DFT results

Formula  Space group  Method  Result
Rb2AgCl3  Pnma  r2SCAN + SOC  hole-band spin splitting 0.00 meV; linear-in-k valence-band spin-splitting parameter 0.00 eV Å; spin-splitting energy ΔE (CB) 0.00 meV; conduction band spin splitting parameter αc 0.00 eV Å
SrLaMgNbO6  I-4  r2SCAN + SOC  hole-band spin splitting 0.00 meV; spin-splitting energy ΔE (CB) 0.00 meV
Cs3NaMg2Pb2  Pm  r2SCAN + SOC  hole-band spin splitting 270 meV; spin-splitting energy ΔE (CB) 28 meV; conduction band spin splitting parameter αc 0.97 eV Å
SrSiN2  C2/c  r2SCAN + SOC  hole-band spin splitting 0.00 meV; linear-in-k valence-band spin-splitting parameter 0.00 eV Å; spin-splitting energy ΔE (CB) 0.00 meV; conduction band spin splitting parameter αc 0.00 eV Å
K2NaGaO3  Cmme  r2SCAN + SOC  hole-band spin splitting 0.00 meV; linear-in-k valence-band spin-splitting parameter 0.00 eV Å; spin-splitting energy ΔE (CB) 0.00 meV; conduction band spin splitting parameter αc 0.00 eV Å
Rb3Ca2HgF9  P-3m1  r2SCAN + SOC  hole-band spin splitting 0.00 meV; linear-in-k valence-band spin-splitting parameter 0.00 eV Å; spin-splitting energy ΔE (CB) 0.00 meV; conduction band spin splitting parameter αc 0.00 eV Å
CsK2AgBr4  Cmcm  r2SCAN + SOC  hole-band spin splitting 0.00 meV; linear-in-k valence-band spin-splitting parameter 0.00 eV Å; spin-splitting energy ΔE (CB) 0.00 meV; conduction band spin splitting parameter αc 0.00 eV Å
ZrZnPN  R-3m  r2SCAN + SOC  hole-band spin splitting 0.00 meV; linear-in-k valence-band spin-splitting parameter 0.00 eV Å; spin-splitting energy ΔE (CB) 0.00 meV; conduction band spin splitting parameter αc 0.00 eV Å
NASICON-type RbSn2(PO4)3  -  r2SCAN + SOC  hole-band spin splitting 0.00 meV; linear-in-k valence-band spin-splitting parameter 0.00 eV Å; spin-splitting energy ΔE (CB) 0.00 meV; conduction band spin splitting parameter αc 0.00 eV Å
RbAuBr2Cl  C2/m  r2SCAN + SOC  hole-band spin splitting 0.00 meV; linear-in-k valence-band spin-splitting parameter 0.00 eV Å; spin-splitting energy ΔE (CB) 0.00 meV; conduction band spin splitting parameter αc 0.00 eV Å
AuGaO2  R-3m  r2SCAN + SOC  hole-band spin splitting 0.00 meV; linear-in-k valence-band spin-splitting parameter 0.00 eV Å; spin-splitting energy ΔE (CB) 0.00 meV; conduction band spin splitting parameter αc 0.00 eV Å
Ba4La2Ti3Nb2O18  R-3m  r2SCAN + SOC  hole-band spin splitting 0.00 meV; linear-in-k valence-band spin-splitting parameter 0.00 eV Å; spin-splitting energy ΔE (CB) 0.00 meV; conduction band spin splitting parameter αc 0.00 eV Å
C36H42O2  P-1  r2SCAN + SOC  hole-band spin splitting 0.00 meV; linear-in-k valence-band spin-splitting parameter 0.00 eV Å; spin-splitting energy ΔE (CB) 0.00 meV; conduction band spin splitting parameter αc 0.00 eV Å
BaAu2O2  I4_1/amd  r2SCAN + SOC  hole-band spin splitting 0.00 meV; linear-in-k valence-band spin-splitting parameter 0.00 eV Å; spin-splitting energy ΔE (CB) 0.00 meV; conduction band spin splitting parameter αc 0.00 eV Å
NaGaSbH  P3m1  r2SCAN + SOC  hole-band spin splitting 0.00 meV; spin-splitting energy ΔE (CB) 12 meV
Cs2Tl4O7  P-31m  r2SCAN + SOC  hole-band spin splitting 0.00 meV; linear-in-k valence-band spin-splitting parameter 0.00 eV Å; spin-splitting energy ΔE (CB) 0.00 meV; conduction band spin splitting parameter αc 0.00 eV Å
Y2SCl4  C2/c  r2SCAN + SOC  hole-band spin splitting 0.00 meV; linear-in-k valence-band spin-splitting parameter 0.00 eV Å; spin-splitting energy ΔE (CB) 0.00 meV; conduction band spin splitting parameter αc 0.00 eV Å
Cs2Cr4O13  P2_1/c  r2SCAN + SOC  hole-band spin splitting 0.00 meV; linear-in-k valence-band spin-splitting parameter 0.00 eV Å; spin-splitting energy ΔE (CB) 0.00 meV; conduction band spin splitting parameter αc 0.00 eV Å
Ba2SeO5  I4mm  r2SCAN + SOC  hole-band spin splitting 0.00 meV; spin-splitting energy ΔE (CB) 0.00 meV
Al3H7S  P3m1  r2SCAN + SOC  hole-band spin splitting 32 meV; spin-splitting energy ΔE (CB) 2 meV
K3LaTe2O9  P6_3/mmc  r2SCAN + SOC  hole-band spin splitting 0.00 meV; linear-in-k valence-band spin-splitting parameter 0.00 eV Å; spin-splitting energy ΔE (CB) 0.00 meV; conduction band spin splitting parameter αc 0.00 eV Å
LiAcOTe  P4/nmm  r2SCAN + SOC  hole-band spin splitting 0.00 meV; linear-in-k valence-band spin-splitting parameter 0.00 eV Å; spin-splitting energy ΔE (CB) 0.00 meV; conduction band spin splitting parameter αc 0.00 eV Å